Computed values

When CsAgTeS3 (P2_1/c, monoclinic) is calculated with r2SCAN+rVV10, the rms vibrational amplitude of Cs in the a direction at 298 K is 0.154 angstrom, the r.m.s. amplitude of vibration of cesium parallel to the b axis at 298 K is 0.177 angstrom, the r.m.s. amplitude of thermal vibration of Cs along the c-axis at T = 298 K is 0.156 angstrom, the rms vibrational amplitude of Ag in the a direction at 298 K is 0.172 angstrom, the r.m.s. amplitude of vibration of silver parallel to the b axis at 298 K is 0.148 angstrom and the r.m.s. amplitude of thermal vibration of Ag along the c-axis at T = 298 K is 0.174 angstrom.
We ran r2SCAN+rVV10 on MgZnSnSe4 (I-4, tetragonal) and found that its r.m.s. amplitude of thermal vibration of Mg along the c-axis at T = 298 K is 0.133 angstrom, its 298 K rms displacement ⟨u_⊥c²⟩^(1/2) of magnesium atoms is 0.119 angstrom, its r.m.s. amplitude of thermal vibration of Zn along the c-axis at T = 298 K is 0.119 angstrom, its 298 K rms displacement ⟨u_⊥c²⟩^(1/2) of zinc atoms is 0.131 angstrom, its r.m.s. amplitude of thermal vibration of Sn along the c-axis at T = 298 K is 0.106 angstrom and its 298 K rms displacement ⟨u_⊥c²⟩^(1/2) of tin atoms is 0.105 angstrom.
When CsIOF4 (Pnma, orthorhombic) is calculated with DFT (r2SCAN), the rms vibrational amplitude of O in the a direction at 298 K is 0.193 angstrom, the r.m.s. amplitude of vibration of oxygen parallel to the b axis at 298 K is 0.202 angstrom, the r.m.s. amplitude of thermal vibration of O along the c-axis at T = 298 K is 0.217 angstrom, the rms vibrational amplitude of F in the a direction at 298 K is 0.234 angstrom, the r.m.s. amplitude of vibration of fluorine parallel to the b axis at 298 K is 0.230 angstrom and the r.m.s. amplitude of thermal vibration of F along the c-axis at T = 298 K is 0.214 angstrom.
When MnAl2AsO8 (Cmmm) is calculated with r2SCAN+U, the rms vibrational amplitude of As in the a direction at 298 K is 0.049 angstrom, the r.m.s. amplitude of vibration of arsenic parallel to the b axis at 298 K is 0.052 angstrom, the r.m.s. amplitude of thermal vibration of As along the c-axis at T = 298 K is 0.044 angstrom, the rms vibrational amplitude of O in the a direction at 298 K is 0.063 angstrom, the r.m.s. amplitude of vibration of oxygen parallel to the b axis at 298 K is 0.066 angstrom and the r.m.s. amplitude of thermal vibration of O along the c-axis at T = 298 K is 0.057 angstrom.
When Ba2AlRuO6 (R-3m, rhombohedral) is calculated with DFT (r2SCAN), the r.m.s. amplitude of thermal vibration of Ba along the c-axis at T = 298 K is 0.085 angstrom, the 298 K rms displacement ⟨u_⊥c²⟩^(1/2) of barium atoms is 0.073 angstrom, the r.m.s. amplitude of thermal vibration of Al along the c-axis at T = 298 K is 0.062 angstrom, the 298 K rms displacement ⟨u_⊥c²⟩^(1/2) of aluminum atoms is 0.067 angstrom, the r.m.s. amplitude of thermal vibration of Ru along the c-axis at T = 298 K is 0.053 angstrom and the 298 K rms displacement ⟨u_⊥c²⟩^(1/2) of ruthenium atoms is 0.055 angstrom.
When Rb2AgPS4 (P-1, triclinic) is calculated with r2SCAN+rVV10, the rms vibrational amplitude of P in the a direction at 298 K is 0.114 angstrom, the r.m.s. amplitude of vibration of phosphorus parallel to the b axis at 298 K is 0.123 angstrom, the r.m.s. amplitude of thermal vibration of P along the c-axis at T = 298 K is 0.121 angstrom, the rms vibrational amplitude of S in the a direction at 298 K is 0.138 angstrom, the r.m.s. amplitude of vibration of sulfur parallel to the b axis at 298 K is 0.150 angstrom and the r.m.s. amplitude of thermal vibration of S along the c-axis at T = 298 K is 0.139 angstrom.
We ran DFT (r2SCAN) on CrB-type SrGe (Cmcm) and found that its rms vibrational amplitude of Sr in the a direction at 298 K is 0.098 angstrom, its r.m.s. amplitude of vibration of strontium parallel to the b axis at 298 K is 0.100 angstrom, its r.m.s. amplitude of thermal vibration of Sr along the c-axis at T = 298 K is 0.096 angstrom, its rms vibrational amplitude of Ge in the a direction at 298 K is 0.101 angstrom, its r.m.s. amplitude of vibration of germanium parallel to the b axis at 298 K is 0.099 angstrom and its r.m.s. amplitude of thermal vibration of Ge along the c-axis at T = 298 K is 0.093 angstrom.
We ran DFT (r2SCAN) on orthorhombic perovskite NaOsO3 and found that its rms vibrational amplitude of O in the a direction at 298 K is 0.078 angstrom, its r.m.s. amplitude of vibration of oxygen parallel to the b axis at 298 K is 0.078 angstrom and its r.m.s. amplitude of thermal vibration of O along the c-axis at T = 298 K is 0.076 angstrom.
When BaSm2PdO5 (P4/mbm, tetragonal) is calculated with DFT (r2SCAN), the r.m.s. amplitude of thermal vibration of Ba along the c-axis at T = 298 K is 0.094 angstrom, the 298 K rms displacement ⟨u_⊥c²⟩^(1/2) of barium atoms is 0.086 angstrom, the r.m.s. amplitude of thermal vibration of Sm along the c-axis at T = 298 K is 0.068 angstrom, the 298 K rms displacement ⟨u_⊥c²⟩^(1/2) of samarium atoms is 0.063 angstrom, the r.m.s. amplitude of thermal vibration of Pd along the c-axis at T = 298 K is 0.052 angstrom and the 298 K rms displacement ⟨u_⊥c²⟩^(1/2) of palladium atoms is 0.063 angstrom.
When La3MnS6 (Cmc2_1, orthorhombic) is calculated with r2SCAN+rVV10, the rms vibrational amplitude of La in the a direction at 298 K is 0.102 angstrom, the r.m.s. amplitude of vibration of lanthanum parallel to the b axis at 298 K is 0.106 angstrom, the r.m.s. amplitude of thermal vibration of La along the c-axis at T = 298 K is 0.101 angstrom, the rms vibrational amplitude of Mn in the a direction at 298 K is 0.129 angstrom, the r.m.s. amplitude of vibration of manganese parallel to the b axis at 298 K is 0.111 angstrom and the r.m.s. amplitude of thermal vibration of Mn along the c-axis at T = 298 K is 0.096 angstrom.
When MgCr2SnSe6 (R3, rhombohedral) is calculated with DFT (r2SCAN), the r.m.s. amplitude of thermal vibration of Mg along the c-axis at T = 298 K is 0.117 angstrom, the 298 K rms displacement ⟨u_⊥c²⟩^(1/2) of magnesium atoms is 0.103 angstrom, the r.m.s. amplitude of thermal vibration of Cr along the c-axis at T = 298 K is 0.086 angstrom, the 298 K rms displacement ⟨u_⊥c²⟩^(1/2) of chromium atoms is 0.080 angstrom, the r.m.s. amplitude of thermal vibration of Sn along the c-axis at T = 298 K is 0.093 angstrom and the 298 K rms displacement ⟨u_⊥c²⟩^(1/2) of tin atoms is 0.087 angstrom.
We ran DFT (r2SCAN) on CrThS3 (Pnma, orthorhombic) and found that its rms vibrational amplitude of Cr in the a direction at 298 K is 0.135 angstrom, its r.m.s. amplitude of vibration of chromium parallel to the b axis at 298 K is 0.089 angstrom, its r.m.s. amplitude of thermal vibration of Cr along the c-axis at T = 298 K is 0.097 angstrom, its rms vibrational amplitude of Th in the a direction at 298 K is 0.075 angstrom, its r.m.s. amplitude of vibration of thorium parallel to the b axis at 298 K is 0.087 angstrom and its r.m.s. amplitude of thermal vibration of Th along the c-axis at T = 298 K is 0.089 angstrom.
We ran r2SCAN+rVV10 on Ag2CdP2S6 (C2/c, monoclinic) and found that its rms vibrational amplitude of P in the a direction at 298 K is 0.092 angstrom, its r.m.s. amplitude of vibration of phosphorus parallel to the b axis at 298 K is 0.093 angstrom, its r.m.s. amplitude of thermal vibration of P along the c-axis at T = 298 K is 0.120 angstrom, its rms vibrational amplitude of S in the a direction at 298 K is 0.108 angstrom, its r.m.s. amplitude of vibration of sulfur parallel to the b axis at 298 K is 0.110 angstrom and its r.m.s. amplitude of thermal vibration of S along the c-axis at T = 298 K is 0.138 angstrom.
We ran DFT (r2SCAN) on Hf2ZrC3 (P-3m1, trigonal) and found that its r.m.s. amplitude of thermal vibration of Hf along the c-axis at T = 298 K is 0.047 angstrom, its 298 K rms displacement ⟨u_⊥c²⟩^(1/2) of hafnium atoms is 0.047 angstrom, its r.m.s. amplitude of thermal vibration of Zr along the c-axis at T = 298 K is 0.048 angstrom, its 298 K rms displacement ⟨u_⊥c²⟩^(1/2) of zirconium atoms is 0.047 angstrom, its r.m.s. amplitude of thermal vibration of C along the c-axis at T = 298 K is 0.059 angstrom and its 298 K rms displacement ⟨u_⊥c²⟩^(1/2) of carbon atoms is 0.059 angstrom.
When YSbS3 (P2_1/m, monoclinic) is calculated with r2SCAN+rVV10, the rms vibrational amplitude of S in the a direction at 298 K is 0.092 angstrom, the r.m.s. amplitude of vibration of sulfur parallel to the b axis at 298 K is 0.092 angstrom and the r.m.s. amplitude of thermal vibration of S along the c-axis at T = 298 K is 0.099 angstrom.
We ran DFT (r2SCAN) on EuH2 (Pnma) and found that its rms vibrational amplitude of Eu in the a direction at 298 K is 0.094 angstrom, its r.m.s. amplitude of vibration of europium parallel to the b axis at 298 K is 0.091 angstrom, its r.m.s. amplitude of thermal vibration of Eu along the c-axis at T = 298 K is 0.093 angstrom, its rms vibrational amplitude of H in the a direction at 298 K is 0.165 angstrom, its r.m.s. amplitude of vibration of hydrogen parallel to the b axis at 298 K is 0.162 angstrom and its r.m.s. amplitude of thermal vibration of H along the c-axis at T = 298 K is 0.161 angstrom.
We ran DFT (r2SCAN) on La6BiO12 (R-3, rhombohedral) and found that its r.m.s. amplitude of thermal vibration of La along the c-axis at T = 298 K is 0.074 angstrom, its 298 K rms displacement ⟨u_⊥c²⟩^(1/2) of lanthanum atoms is 0.079 angstrom, its r.m.s. amplitude of thermal vibration of Bi along the c-axis at T = 298 K is 0.063 angstrom, its 298 K rms displacement ⟨u_⊥c²⟩^(1/2) of bismuth atoms is 0.064 angstrom, its r.m.s. amplitude of thermal vibration of O along the c-axis at T = 298 K is 0.093 angstrom and its 298 K rms displacement ⟨u_⊥c²⟩^(1/2) of oxygen atoms is 0.094 angstrom.
When orthorhombic perovskite TbCoO3 is calculated with r2SCAN+U, the rms vibrational amplitude of O in the a direction at 298 K is 0.069 angstrom, the r.m.s. amplitude of vibration of oxygen parallel to the b axis at 298 K is 0.068 angstrom and the r.m.s. amplitude of thermal vibration of O along the c-axis at T = 298 K is 0.068 angstrom.
When K4U3MoO12 (I4/mmm) is calculated with r2SCAN+U, the r.m.s. amplitude of thermal vibration of O along the c-axis at T = 298 K is 0.114 angstrom and the 298 K rms displacement ⟨u_⊥c²⟩^(1/2) of oxygen atoms is 0.115 angstrom.
We ran r2SCAN+U on ZnCoO3 (C2/c, monoclinic) and found that its rms vibrational amplitude of Zn in the a direction at 298 K is 0.085 angstrom, its r.m.s. amplitude of vibration of zinc parallel to the b axis at 298 K is 0.081 angstrom, its r.m.s. amplitude of thermal vibration of Zn along the c-axis at T = 298 K is 0.080 angstrom, its rms vibrational amplitude of Co in the a direction at 298 K is 0.064 angstrom, its r.m.s. amplitude of vibration of cobalt parallel to the b axis at 298 K is 0.059 angstrom and its r.m.s. amplitude of thermal vibration of Co along the c-axis at T = 298 K is 0.054 angstrom.
We ran DFT (r2SCAN) on RbInP2O7 (P2_1/c, monoclinic) and found that its rms vibrational amplitude of Rb in the a direction at 298 K is 0.135 angstrom, its r.m.s. amplitude of vibration of rubidium parallel to the b axis at 298 K is 0.150 angstrom, its r.m.s. amplitude of thermal vibration of Rb along the c-axis at T = 298 K is 0.128 angstrom, its rms vibrational amplitude of In in the a direction at 298 K is 0.079 angstrom, its r.m.s. amplitude of vibration of indium parallel to the b axis at 298 K is 0.071 angstrom and its r.m.s. amplitude of thermal vibration of In along the c-axis at T = 298 K is 0.083 angstrom.
When Ag7ScF12 (R-3) is calculated with DFT (r2SCAN), the r.m.s. amplitude of thermal vibration of Ag along the c-axis at T = 298 K is 0.157 angstrom, the 298 K rms displacement ⟨u_⊥c²⟩^(1/2) of silver atoms is 0.142 angstrom, the r.m.s. amplitude of thermal vibration of Sc along the c-axis at T = 298 K is 0.126 angstrom, the 298 K rms displacement ⟨u_⊥c²⟩^(1/2) of scandium atoms is 0.117 angstrom, the r.m.s. amplitude of thermal vibration of F along the c-axis at T = 298 K is 0.183 angstrom and the 298 K rms displacement ⟨u_⊥c²⟩^(1/2) of fluorine atoms is 0.179 angstrom.
When Ba4PtO6 (R-3c, rhombohedral) is calculated with DFT (r2SCAN), the r.m.s. amplitude of thermal vibration of Ba along the c-axis at T = 298 K is 0.088 angstrom, the 298 K rms displacement ⟨u_⊥c²⟩^(1/2) of barium atoms is 0.091 angstrom, the r.m.s. amplitude of thermal vibration of Pt along the c-axis at T = 298 K is 0.063 angstrom, the 298 K rms displacement ⟨u_⊥c²⟩^(1/2) of platinum atoms is 0.066 angstrom, the r.m.s. amplitude of thermal vibration of O along the c-axis at T = 298 K is 0.090 angstrom and the 298 K rms displacement ⟨u_⊥c²⟩^(1/2) of oxygen atoms is 0.094 angstrom.
We ran r2SCAN+U on La3VO6 (Cmc2_1, orthorhombic) and found that its rms vibrational amplitude of La in the a direction at 298 K is 0.075 angstrom, its r.m.s. amplitude of vibration of lanthanum parallel to the b axis at 298 K is 0.077 angstrom, its r.m.s. amplitude of thermal vibration of La along the c-axis at T = 298 K is 0.072 angstrom, its rms vibrational amplitude of V in the a direction at 298 K is 0.086 angstrom, its r.m.s. amplitude of vibration of vanadium parallel to the b axis at 298 K is 0.077 angstrom and its r.m.s. amplitude of thermal vibration of V along the c-axis at T = 298 K is 0.064 angstrom.
When MgZrCl6 (P-31c, trigonal) is calculated with r2SCAN+rVV10, the r.m.s. amplitude of thermal vibration of Mg along the c-axis at T = 298 K is 0.162 angstrom, the 298 K rms displacement ⟨u_⊥c²⟩^(1/2) of magnesium atoms is 0.142 angstrom, the r.m.s. amplitude of thermal vibration of Zr along the c-axis at T = 298 K is 0.144 angstrom, the 298 K rms displacement ⟨u_⊥c²⟩^(1/2) of zirconium atoms is 0.132 angstrom, the r.m.s. amplitude of thermal vibration of Cl along the c-axis at T = 298 K is 0.154 angstrom and the 298 K rms displacement ⟨u_⊥c²⟩^(1/2) of chlorine atoms is 0.157 angstrom.
We ran DFT (r2SCAN) on Ni4Ir (I4/m, tetragonal) and found that its r.m.s. amplitude of thermal vibration of Ni along the c-axis at T = 298 K is 0.065 angstrom, its 298 K rms displacement ⟨u_⊥c²⟩^(1/2) of nickel atoms is 0.066 angstrom, its r.m.s. amplitude of thermal vibration of Ir along the c-axis at T = 298 K is 0.058 angstrom and its 298 K rms displacement ⟨u_⊥c²⟩^(1/2) of iridium atoms is 0.057 angstrom.
We ran DFT (r2SCAN) on LiBr·H2O (Cmcm, orthorhombic) and found that its rms vibrational amplitude of Li in the a direction at 298 K is 0.226 angstrom, its r.m.s. amplitude of vibration of lithium parallel to the b axis at 298 K is 0.172 angstrom, its r.m.s. amplitude of thermal vibration of Li along the c-axis at T = 298 K is 0.171 angstrom, its rms vibrational amplitude of O in the a direction at 298 K is 0.138 angstrom, its r.m.s. amplitude of vibration of oxygen parallel to the b axis at 298 K is 0.141 angstrom and its r.m.s. amplitude of thermal vibration of O along the c-axis at T = 298 K is 0.134 angstrom.
When BaSr2AlO4F (I4/mcm) is calculated with DFT (r2SCAN), the r.m.s. amplitude of thermal vibration of O along the c-axis at T = 298 K is 0.082 angstrom, the 298 K rms displacement ⟨u_⊥c²⟩^(1/2) of oxygen atoms is 0.096 angstrom, the r.m.s. amplitude of thermal vibration of F along the c-axis at T = 298 K is 0.100 angstrom and the 298 K rms displacement ⟨u_⊥c²⟩^(1/2) of fluorine atoms is 0.090 angstrom.
When ordered Ba0.5Sr0.5ZnOTe (P3m1, trigonal) is calculated with DFT (r2SCAN), the r.m.s. amplitude of thermal vibration of O along the c-axis at T = 298 K is 0.102 angstrom, the 298 K rms displacement ⟨u_⊥c²⟩^(1/2) of oxygen atoms is 0.110 angstrom, the r.m.s. amplitude of thermal vibration of Te along the c-axis at T = 298 K is 0.098 angstrom and the 298 K rms displacement ⟨u_⊥c²⟩^(1/2) of tellurium atoms is 0.102 angstrom.
When Co2AlO4 (Imma, orthorhombic) is calculated with r2SCAN+U, the rms vibrational amplitude of Co in the a direction at 298 K is 0.057 angstrom, the r.m.s. amplitude of vibration of cobalt parallel to the b axis at 298 K is 0.057 angstrom, the r.m.s. amplitude of thermal vibration of Co along the c-axis at T = 298 K is 0.057 angstrom, the rms vibrational amplitude of Al in the a direction at 298 K is 0.055 angstrom, the r.m.s. amplitude of vibration of aluminum parallel to the b axis at 298 K is 0.061 angstrom and the r.m.s. amplitude of thermal vibration of Al along the c-axis at T = 298 K is 0.058 angstrom.
We ran DFT (r2SCAN) on Ba3TiIr2O9 (P63/mmc) and found that its r.m.s. amplitude of thermal vibration of Ba along the c-axis at T = 298 K is 0.086 angstrom, its 298 K rms displacement ⟨u_⊥c²⟩^(1/2) of barium atoms is 0.078 angstrom, its r.m.s. amplitude of thermal vibration of Ti along the c-axis at T = 298 K is 0.064 angstrom, its 298 K rms displacement ⟨u_⊥c²⟩^(1/2) of titanium atoms is 0.066 angstrom, its r.m.s. amplitude of thermal vibration of Ir along the c-axis at T = 298 K is 0.052 angstrom and its 298 K rms displacement ⟨u_⊥c²⟩^(1/2) of iridium atoms is 0.054 angstrom.
When ordered Sr0.5Ca0.5Se0.5S0.5 (R3m, rhombohedral) is calculated with r2SCAN+rVV10, the r.m.s. amplitude of thermal vibration of Sr along the c-axis at T = 298 K is 0.092 angstrom, the 298 K rms displacement ⟨u_⊥c²⟩^(1/2) of strontium atoms is 0.090 angstrom, the r.m.s. amplitude of thermal vibration of Ca along the c-axis at T = 298 K is 0.092 angstrom, the 298 K rms displacement ⟨u_⊥c²⟩^(1/2) of calcium atoms is 0.095 angstrom, the r.m.s. amplitude of thermal vibration of Se along the c-axis at T = 298 K is 0.089 angstrom and the 298 K rms displacement ⟨u_⊥c²⟩^(1/2) of selenium atoms is 0.090 angstrom.